Calculations on orthorhombic HfCuAl (#74) with r²SCAN yield a permittivity at 633 nm (ε1) of -5.7 and a permittivity at 633 nm (ε2) of 16.
Calculations on orthorhombic NdRhSi2 (#63) with r²SCAN yield a shear modulus of 50.7 GPa, a Young's modulus of 134 GPa, a Poisson ratio of 0.32, a density of 6.77 g/cm³, a hydrostatic bulk modulus of 126 GPa and a universal anisotropy index of 0.17.
Calculations on cubic LaYRhPd (#216) with r²SCAN yield a states at the Fermi level per eV per atom of its element (La 5d) of 0.59, a states at the Fermi level per eV per atom of its element (La 4f) of 0.056, a states at the Fermi level per eV per atom of its element (Y 4d) of 0.42, a states at the Fermi level per eV per atom of its element (Rh 4d) of 0.38 and a states at the Fermi level per eV per atom of its element (Pd 4d) of 0.14.
Calculations on monoclinic Y6NiS5 (#12) with r²SCAN yield a unscreened plasma energy of free electrons of 1.74 eV, a least unscreened plasma energy over polarisations of 1.64 eV, a lowest plasmon of 12.81 eV, a plasmonic quality −ε1/ε2 at 633 nm of 0.19, a sunlight absorbed by an opaque piece of 53 % and a daylight through a 10 nm film of 52 %.
With r²SCAN, we obtain for hexagonal Zr5ZnIn3 (#193) an electrons per atom (filled shells, Zr 4d) of 3.1, a band centre from the Fermi level (filled shells, Zr 4d) of -1.36 eV, an electrons per atom (filled shells, Zn 3d) of 9.9, a band centre from the Fermi level (filled shells, Zn 3d) of -7.24 eV, an electrons per atom (filled shells, In 5s) of 1.2 and a band centre from the Fermi level (filled shells, In 5s) of -5.74 eV.
With r²SCAN, we obtain for cubic Ti3VN (#221) a mean Bader basin volume (Ti) of 12.2 Å³, a mean Bader basin volume (V) of 21.4 Å³ and a mean Bader basin volume (N) of 11.4 Å³.
Calculations on the (100) surface of CuZr2S4 (Fd-3m) (ending in Cu over Zr2S4 and, on the other side, ending in Zr2S4 over Cu) with r²SCAN yield a mean surface energy of 0.67 J/m² and a mean tensile surface stress averaged over directions of 0.1 N/m.
With revPBE, we obtain for cubic BAs (#216) a formation energy of 0.01 eV/atom.
Calculations on ceria (CeO2) (#225) (+1.5% (111) biaxial strain) with PBEsol+D3(BJ) yield an energy relative to the unstrained cell of 4.555 meV/atom and a mean in-plane stress, positive in tension of 3.765 GPa.
With r2SCAN+rVV10, we obtain for monoclinic Pd2VSe3 (#11) a states at the Fermi level per eV per atom of its element (Pd 4d) of 0.58, a states at the Fermi level per eV per atom of its element (V 3d) of 0.67 and a states at the Fermi level per eV per atom of its element (Se 4p) of 0.53.
Calculations on tetragonal Mo4Ir5Zn (#123) with r²SCAN yield a bulk modulus of 302 GPa.
Calculations on hexagonal Ba2Mg2CuP3 (#194) with r²SCAN yield an electronic permittivity of 8.69, an ionic permittivity of 7.85, a refractive index of 2.95, a birefringence of 0.218, a reflectance below the gap of 0.244 and an electronic polarisability of 33.6 Å³ per formula unit.
Calculations on triclinic Y2Ge2O7 (#2) with r2SCAN shifted to the HSE06 gap yield a refractive index at 589 nm (at 31° from c) of 1.85, a refractive index at 589 nm (at 25° from a) of 1.86 and a refractive index at 589 nm (at 41° from b) of 1.87.
With MACE-MPA-0+D3(BJ) (machine-learned potential), we obtain for tetragonal Be2Zn3S4Se (#119) an elastic constant C44 of 54.49 GPa, a Poisson's ratio (Hill average) of 0.301, a longitudinal speed of sound in a polycrystal of 5.819 km/s, a transverse speed of sound in a polycrystal of 3.104 km/s and an elastic Debye temperature of 394.9 K.
Calculations on orthorhombic NiPtO4 (#65) (at a temperature of 300 K) with r2SCAN+U yield a median speed (heat carriers along the worst direction) of 2.1 km/s and a median lifetime (heat carriers along the worst direction) of 21 ps.
Calculations on Zr3V2Ga3 (P63/mcm) with r²SCAN yield a largest spin moment within a sphere of 1.68 μB and a best other order less best altermagnet of -33 meV per magnetic atom.